With GGA-PBEsol, we obtain for Ru₃PuC (space group Pm3̄m, cubic) a formation energy of -0.12 eV/atom. With r²SCAN, we obtain for ZnAgNaF₄ (space group Imma, orthorhombic) a formation energy of -2.26 eV/atom. With r²SCAN, we obtain for strontium hafnium sulfide (space group Pmc2₁, orthorhombic) a formation energy of -2.04 eV/atom. With r²SCAN, we obtain for AlGaRu₂ (space group P4/mmm, tetragonal) a formation energy of -0.53 eV/atom. With r²SCAN, we obtain for Si₂GeS₆ (space group Fdd2, orthorhombic) a formation energy of -0.66 eV/atom. Calculations on In₄PdNi (space group P4/mmm, tetragonal) with LAK yield a formation energy of -0.27 eV/atom. With HSE06, we obtain for SrSeO4 (space group P21/c) a formation energy of -1.74 eV/atom. As measured, it has a formation enthalpy of -1143 kJ/mol (298 K). Calculations on monoclinic wolframite scandium niobate with r²SCAN yield a formation energy of -3.36 eV/atom. With r²SCAN, we obtain for Ni5PtZn6 (space group Cmmm) a formation energy of -0.31 eV/atom. Calculations on CdPd (space group Pnma, orthorhombic) with SG4 yield a formation energy of -0.34 eV/atom. Calculations on Ru2CoCuAl2 (space group P4/mmm) with LDA (remark: doubtful: it includes the strain energy of another functional's geometry) yield a formation energy of -0.24 eV/atom. With r2SCAN+rVV10, we obtain for GaSb₃O₆ (space group P2₁/c, monoclinic) a formation energy of -1.61 eV/atom.